Computed values

Task: estimate the r2SCAN+rVV10 result for C2/m TaAs2(100) on R-3m Sr2NI(0001) (remark: this method failed a lab check: work of separation).
Answer: ideal work of separation 0.30 J/m2

Task: estimate the r2SCAN+rVV10 result for Ca4SbNSe (space group Cmcm).
Answer: me* (DOS) 0.43 m_e, effective density of states for electrons at room temperature 7e+18 cm⁻³, energy separation to the next conduction band 0.65 eV, hole effective mass mh* 0.44 m_e, hole DOS mass mdh 0.48 m_e and effective density of states in the valence band at room temperature 8.2e+18 cm⁻³

Q: What does r2SCAN with HSE06 band edges give for a C_i center in CaB2C2 (space group I4/mcm)?
A: The PL band width W(300 K) for hole capture by the -1 state is 0.28 eV.

Q: What does r2SCAN with HSE06 band edges give for a Pb_C center in 4H-carborundum (2b site (1/3, 2/3, 0.44), under the growth conditions most favorable for the defect)?
A: The formation energy (charge -2, Fermi level at VBM) is 16.45 eV.

Q: What does r2SCAN give for GdCo2Si2 (space group I4/mmm)?
A: The ε1 at 633 nm is -0.45 and the imaginary part of the dielectric constant at a wavelength of 633 nm is 14.

Q: What does r2SCAN+rVV10 with HSE06 band edges give for the Pnma GdGaO3 (110)/Pmc2_1 AlGaN2 (010) [wurtzite (10-10)] heterojunction (remark: 4f levels left out)?
A: The ΔEv (GdGaO3 relative to AlGaN2) is -1.15 eV and the ΔEc (GdGaO3 relative to AlGaN2) is 0.284 eV.

Q: What does r2SCAN+U give for BiNi2FeO6 (space group R3) (at 300 K)?
A: The force from third-order IFCs as % of that from second-order IFCs at classical thermal displacements is 16, the four-phonon scattering as a percentage of all scattering of heat-carrying phonons is 3 and the Wigner coherence term as a percentage of total κL is 2.

Q: What does r2SCAN with spin–orbit coupling give for Fe13Co3 (space group P4/mmm)?
A: The spin-only magnetisation is 2.50 T.